We ran r2SCAN on YbOsPtB₂ [C2/c] and found that its density is 13.03 g/cm³, its energy above competing phases is 58 meV/atom, its cohesive energy is 6.27 eV/atom and its states at Fermi level is 0.43 per eV per atom.

We ran PBEsol on rock-salt ZrN [Fm-3m] (+1.5% shear strain between [110] and [001]) and found that its resistivity at 300 K is 11.4 μΩ cm. Measurements on unstrained ZrN (NaCl type, Fm-3m) find a resistivity of 13.6 μΩ cm (298 K).

We ran r2SCAN on Ti₂Ni₂InSb [R3m] and found that its density is 7.25 g/cm³ and its cohesive energy is 4.47 eV/atom.

We ran PBEsol on HSE06 bands+SOC on T2-MgAl₂C₂ and found that its hole mobility at 300 K (in the basal plane) is 21.26 cm²/(V s), its hole mobility at 300 K (along c) is 123.0 cm²/(V s), its hole mobility at 300 K (along the stress) is 21.26 cm²/(V s) and its hole mobility at 300 K (across the stress, on average) is 72.15 cm²/(V s).

We ran r²SCAN+rVV10 on ScSiH [Cmcm] and found that its share of sunlight that a flat surface absorbs is 45 %, its plasmonic quality −ε1/ε2 at 633 nm is 0.00, its reflectance at 633 nm is 53 % and its contrast of the reflectance between polarisations at 633 nm is 8 points.

We ran r²SCAN+U on MnThI6 [P-31c] and found that its density is 4.88 g/cm³ and its energy above competing phases is 3 meV/atom.

When La₁₃Rh₄Bi₉Te₄ [R3] is calculated with r2SCAN, the net magnetic moment is 0.00 μB per atom.

When LaAu₂Sn [R3̄m] is calculated with r2SCAN, the bulk modulus is 83 GPa.

When InGaAlAs₃ [P1] is calculated with PBE+D3(BJ) (remark: doubtful: it includes the strain energy of another functional's geometry), the energy relative to the Cm order is 2.595 meV/atom.

When ZrBr (zirconium monobromide) [Pnma] is calculated with PBE, the density is 6.26 g/cm³, the energy above competing phases is 639 meV/atom, the cohesive energy is 4.16 eV/atom and the states at Fermi level is 0.61 per eV per atom.

We ran r²SCAN with the coupling to phonons on Lu₄Se₃S [R3̄m] and found that its Sommerfeld coefficient γ in r2SCAN is 10.52 mJ/(mol K²).

When MgZnSSe [R3m] is calculated with PBEsol, the shear modulus (Hill average) is 21.91 GPa, the Young's modulus (Hill average) is 58.58 GPa, the elastic constant C11 is 94.13 GPa, the elastic constant C12 is 42.61 GPa and the elastic constant C13 is 39.02 GPa.